DFT results

[r²SCAN] Au2AgSn3In2 [P-4m2]: unit cell volume (8 atoms) = 179.9 Å³, volume per atom = 22.49 Å³